Simulation summary

Within r2SCAN meta-GGA, Ca4EuO(BO3)3 in Cm is found to have an elastic constant C46 of 4.0 GPa.

barium zirconium telluride (Ba2ZrTe4) in P2_1/m was studied in r2SCAN+rVV10, where its elastic constant C11 equals 41.4 GPa, its elastic constant C12 equals 13.0 GPa, its elastic constant C13 equals 22.7 GPa, its elastic constant C22 equals 36.1 GPa, its elastic constant C23 equals 14.0 GPa and its elastic constant C33 equals 52.3 GPa.

calcium copper tantalum oxide (Ca2CuTaO6) in P2_1/m was studied in r2SCAN meta-GGA, where its elastic constant C11 equals 205 GPa, its elastic constant C12 equals 82.6 GPa, its elastic constant C13 equals 103 GPa, its elastic constant C22 equals 290 GPa, its elastic constant C23 equals 83.1 GPa and its elastic constant C33 equals 223 GPa.

Ca2MnO3(PO4) in Cm was studied in r2SCAN+U, where its elastic constant C44 equals 51.5 GPa, its elastic constant C55 equals 46.7 GPa, its elastic constant C66 equals 29.0 GPa, its elastic constant C15 equals 6.6 GPa, its elastic constant C25 equals 28.7 GPa and its elastic constant C35 equals 9.3 GPa.

Within r2SCAN meta-GGA, Zr6AlC4 in Cmcm is found to have an elastic constant C44 of 97.7 GPa, an elastic constant C55 of 133 GPa and an elastic constant C66 of 149 GPa.

Within r2SCAN+rVV10, C16H14CuIN2S3 in P-1 is found to have an elastic constant C11 of 20.4 GPa, an elastic constant C12 of 12.7 GPa, an elastic constant C13 of 10.0 GPa, an elastic constant C22 of 25.8 GPa, an elastic constant C23 of 9.1 GPa and an elastic constant C33 of 15.6 GPa.

zinc aluminum telluride (ZnAl2Te4) in P-42m was studied in r2SCAN+rVV10, where its elastic constant C11 equals 60.9 GPa, its elastic constant C12 equals 35.6 GPa, its elastic constant C13 equals 28.9 GPa, its elastic constant C33 equals 60.7 GPa, its elastic constant C44 equals 30.8 GPa and its elastic constant C66 equals 36.7 GPa.

Within r2SCAN+rVV10, BaAsSe2 in C2 is found to have an elastic constant C11 of 67.1 GPa, an elastic constant C12 of 12.6 GPa, an elastic constant C13 of 19.8 GPa, an elastic constant C22 of 71.9 GPa, an elastic constant C23 of 11.7 GPa and an elastic constant C33 of 58.4 GPa.

Within r2SCAN meta-GGA, yttrium ruthenium gallium carbide (Y2Ru2Ga2C) in C2/m is found to have an elastic constant C46 of -0.1 GPa.

Within r2SCAN+rVV10, C10H8N2S in P-1 is found to have an elastic constant C45 of -1.5 GPa, an elastic constant C46 of -0.4 GPa and an elastic constant C56 of 0.7 GPa.

Within r2SCAN+rVV10, La4SbP2Se in P2/m is found to have an elastic constant C46 of 20.8 GPa.

Within r2SCAN+rVV10, P in Pmna (remark: elastically unstable) is found to have an elastic constant C11 of 202 GPa, an elastic constant C12 of -6.0 GPa, an elastic constant C13 of 36.3 GPa, an elastic constant C22 of 41.1 GPa, an elastic constant C23 of -12.5 GPa and an elastic constant C33 of 47.5 GPa.

Ba4Fe2S4I5 in I4/m was studied in r2SCAN+rVV10, where its elastic constant C16 equals 2.3 GPa.

Mg2Ga3Al2 in P-1 was studied in r2SCAN meta-GGA, where its elastic constant C44 equals 20.1 GPa, its elastic constant C55 equals 21.0 GPa, its elastic constant C66 equals 18.6 GPa, its elastic constant C14 equals -0.5 GPa, its elastic constant C15 equals -0.4 GPa and its elastic constant C16 equals 0.0 GPa.

Within r2SCAN meta-GGA, Li3In2(PO4)3 in R-3 is found to have an elastic constant C15 of 6.6 GPa.

Within r2SCAN meta-GGA, intermetallic NbPd4Au in C2/m is found to have an elastic constant C44 of 52.9 GPa, an elastic constant C55 of 53.3 GPa, an elastic constant C66 of 62.4 GPa, an elastic constant C15 of 23.1 GPa, an elastic constant C25 of -31.4 GPa and an elastic constant C35 of -3.2 GPa.

Within r2SCAN meta-GGA, intermetallic Y3PdPt2In3 in P-62m is found to have an elastic constant C11 of 155 GPa, an elastic constant C12 of 81.0 GPa, an elastic constant C13 of 88.5 GPa, an elastic constant C33 of 124 GPa and an elastic constant C44 of 54.1 GPa.

Within r2SCAN meta-GGA, CuAl2CrTi2S8 in Cm is found to have an elastic constant C46 of 8.9 GPa.

calcium iron silicide (CaFe2Si2) in I4/mmm was studied in r2SCAN meta-GGA, where its elastic constant C11 equals 158 GPa, its elastic constant C12 equals 63.8 GPa, its elastic constant C13 equals 56.2 GPa, its elastic constant C33 equals 173 GPa, its elastic constant C44 equals 80.0 GPa and its elastic constant C66 equals 79.2 GPa.

Within r2SCAN+rVV10 and r2SCAN, ordered In0.875Al0.125As in F-43m is found to have an elastic constant C11 of 88.1 GPa, an elastic constant C12 of 49.3 GPa and an elastic constant C44 of 40.3 GPa.

La2MgCoSb in P4/mmm was studied in r2SCAN+rVV10, where its elastic constant C11 equals 106 GPa, its elastic constant C12 equals 39.9 GPa, its elastic constant C13 equals 29.4 GPa, its elastic constant C33 equals 133 GPa, its elastic constant C44 equals 37.1 GPa and its elastic constant C66 equals 31.2 GPa.

Within r2SCAN meta-GGA, MnAsS in Pmn2_1 is found to have an elastic constant C44 of 50.0 GPa, an elastic constant C55 of 28.8 GPa and an elastic constant C66 of 35.3 GPa.

Within r2SCAN meta-GGA, ScRhF6 in R-3 is found to have an elastic constant C11 of 56.2 GPa, an elastic constant C12 of -11.7 GPa, an elastic constant C13 of 27.2 GPa, an elastic constant C33 of 85.8 GPa, an elastic constant C44 of 52.4 GPa and an elastic constant C14 of -25.6 GPa.

ordered Mg0.75Cd0.25O in Pmn2_1 was studied in r2SCAN meta-GGA, where its elastic constant C11 equals 180 GPa, its elastic constant C12 equals 99.4 GPa, its elastic constant C13 equals 93.0 GPa, its elastic constant C22 equals 179 GPa, its elastic constant C23 equals 91.9 GPa and its elastic constant C33 equals 158 GPa.

Within r2SCAN meta-GGA, Ca2Pt2AlSn3 in Cm is found to have an elastic constant C46 of -0.4 GPa.

TcC3O3Cl in I-43m was studied in r2SCAN+rVV10, where its elastic constant C11 equals 21.2 GPa, its elastic constant C12 equals 11.3 GPa and its elastic constant C44 equals 11.3 GPa.

barium aluminum germanide (Ba2AlGe2) in C2/m was studied in r2SCAN meta-GGA, where its elastic constant C46 equals 1.7 GPa.

Within r2SCAN meta-GGA, Cu3PSe4 in I-42m is found to have an elastic constant C11 of 98.5 GPa, an elastic constant C12 of 57.6 GPa, an elastic constant C13 of 60.9 GPa, an elastic constant C33 of 94.9 GPa, an elastic constant C44 of 42.3 GPa and an elastic constant C66 of 40.7 GPa.

ordered Sr0.2Ca0.8Se in C2/m was studied in r2SCAN+rVV10, where its elastic constant C11 equals 91.1 GPa, its elastic constant C12 equals 36.9 GPa, its elastic constant C13 equals 28.6 GPa, its elastic constant C22 equals 97.0 GPa, its elastic constant C23 equals 22.6 GPa and its elastic constant C33 equals 105 GPa.

Within r2SCAN meta-GGA, lanthanum tantalum molybdenum nitride (La2TaMoN5) in P2_1 is found to have an elastic constant C55 of 68.2 GPa, an elastic constant C66 of 42.9 GPa, an elastic constant C35 of 11.0 GPa and an elastic constant C46 of 5.8 GPa.

barium strontium zinc selenide (BaSrZnSe3) in Pnma was studied in r2SCAN+rVV10, where its elastic constant C11 equals 76.4 GPa, its elastic constant C12 equals 30.4 GPa, its elastic constant C13 equals 33.2 GPa, its elastic constant C22 equals 82.6 GPa, its elastic constant C23 equals 21.7 GPa and its elastic constant C33 equals 80.6 GPa.

silver copper selenide (AgCuSe) in C2/m was studied in r2SCAN meta-GGA, where its elastic constant C46 equals -6.6 GPa.